Simulation summary

* orthorhombic barium yttrium palladium telluride BaYPdTe₃ [Cmcm]: r2SCAN+rVV10 unit-cell volume (24 atoms) 736.1 Å³
* monoclinic silver cadmium aluminum telluride AgCdAlTe₃ [Cm]: HSEsol unit-cell volume 374.3 Å³, number of atoms in the cell 12, volume per atom 31.19 Å³
* tetragonal Al₃P₂Sb [P4̄m2]: HSE unit-cell volume (12 atoms) 278.0 Å³
* trigonal intermetallic Ti₂TaMo₃ [P3m1]: EAM (force field) unit-cell volume 100.1 Å³, number of formula units Z 1, volume per atom 16.68 Å³
* SrHfAu2 [P4/mmm]: HISS unit-cell volume (Z = 1) 93.27 Å³, volume per atom 23.32 Å³
* orthorhombic hafnium disulfide (HfS₂) [Pca2₁]: OFR2 unit-cell volume (12 atoms) 231.0 Å³
* rhombohedral Zn₂HfGeO₆ [R3]: SevenNet-0 (machine-learned potential) unit-cell volume (hexagonal axes, 60 atoms) 662.7 Å³
* tetragonal zinc fluoride: HSE unit-cell volume 70.62 Å³, number of formula units Z 2
* orthorhombic cesium rubidium protactinium fluoride CsRbPaF₇ [Cmme]: r2SCAN+rVV10 unit-cell volume 846.8 Å³, number of formula units Z 4
* orthorhombic NaGe₃P₃ [Pmc2₁]: DFT-LDA unit-cell volume (14 atoms) 299.5 Å³, volume per atom 21.40 Å³
* tetragonal SnGeAs₂ [I4̄2d]: r²SCAN (remark: doubtful: it relaxed to a cell whose proportions differ from the given one's by over 8%) unit-cell volume 410.2 Å³, number of formula units Z 4, volume per atom 25.64 Å³
* orthorhombic intermetallic Zr₂Ti₂Ag [Cmmm]: GGA-PBEsol unit-cell volume (Z = 4) 376.8 Å³
* rock-salt cesium hydride [Fm3̄m]: GGA-PBE unit-cell volume 266.7 Å³, number of atoms in the cell 8
* monoclinic rubidium vanadium chloride RbVCl₆ [C2/m]: r2SCAN+rVV10 unit-cell volume (16 atoms) 443.4 Å³
* cubic titanium ditelluride (TiTe₂) [Fd3̄m]: DFT-LDA unit-cell volume (Z = 16) 1223 Å³
* chalcopyrite copper aluminum ditelluride: HSEsol unit-cell volume 429.1 Å³, number of formula units Z 4
* V5Cu [P2/m]: HSE12 unit-cell volume 77.14 Å³, number of formula units Z 1
* CaWO4 [I41/a]: GGA-PBEsol unit-cell volume 308.2 Å³, number of atoms in the cell 24
* LaInSe3 [R3m]: vdW-DF unit-cell volume (hexagonal axes) 513.9 Å³, number of formula units Z 3, volume per atom 34.26 Å³
* orthorhombic HfSn₂GeO₈ [Pmmm]: r²SCAN unit-cell volume 138.6 Å³, number of atoms in the cell 12
* rhombohedral intermetallic Ag₃In₂ [R3̄m]: GGA-PBE unit-cell volume (hexagonal axes, Z = 3) 308.7 Å³
* tetragonal hafnium nickel aluminum antimonide Hf₆NiAlSb [I4cm]: r²SCAN unit-cell volume 721.1 Å³, number of formula units Z 4, volume per atom 20.03 Å³
* monoclinic CaLu₂ZrSeS₅ [Cm]: r2SCAN+rVV10 unit-cell volume 496.8 Å³, number of atoms in the cell 20, volume per atom 24.84 Å³
* tetragonal intermetallic FeNi₃ [I4/mmm]: SevenNet-l3i5 (machine-learned potential) unit-cell volume 87.68 Å³, number of atoms in the cell 8
* trigonal RbZr₄O₂N₃ [P3̄m1]: r²SCAN unit-cell volume 132.9 Å³, number of atoms in the cell 10, volume per atom 13.29 Å³
* tetragonal CaAlBO₄ [I4̄]: r²SCAN unit-cell volume 154.0 Å³, number of atoms in the cell 14
* tetragonal intermetallic AuAgSn [P4/nmm]: AM05 unit-cell volume 118.1 Å³, number of formula units Z 2
* chalcopyrite silver indium selenide [I4̄2d]: r²SCAN unit-cell volume (Z = 4) 449.3 Å³
* rhombohedral intermetallic IrAl₃ [R3̄m]: vdW-DF-cx unit-cell volume (hexagonal axes, 12 atoms) 183.9 Å³, volume per atom 15.33 Å³
* hexagonal intermetallic V₃Pd₄ [P6/mmm]: HISS unit-cell volume (7 atoms) 97.08 Å³
* antiperovskite Sr₃PbO [Pm3̄m]: PBEsol+D3(BJ) unit-cell volume 128.8 Å³, number of formula units Z 1
* hexagonal manganese molybdenum nitride MnMoN₂ [P6₃/mmc]: HSE (remark: not the ground state) unit-cell volume (Z = 2) 80.27 Å³, volume per atom 10.03 Å³